Calculated properties

We ran r²SCAN+rVV10 on Co (0001) on a ZnTiO₃ (101̄4) substrate and found that its interface spacing is 1.37 Å.
We ran r²SCAN+rVV10 on Ir (001) on a CaTiO₃ (001) substrate and found that its interface spacing is 1.92 Å.
When Cr (110) on a KTaO₃ (110) substrate is calculated with r²SCAN+rVV10, the interface spacing is 1.28 Å.
We ran r²SCAN+rVV10 on Rh (111) on a zinc blende-type SiC (110) substrate and found that its interface spacing is 1.95 Å.
We ran r²SCAN+rVV10 on Pd(111) on LaScO3(100) (orthorhombic perovskite structure) and found that its interface spacing is 1.95 Å.
We ran r²SCAN+rVV10 on Rh(111) on N-ended Ta2N(−12−11) (ε-Fe2N structure) and found that its interface spacing is 1.46 Å.